Simulation summary

Task: estimate the r2SCAN result for NiPt3Sn [Pnma].
Answer: DOS(E_F) 0.60 per eV per atom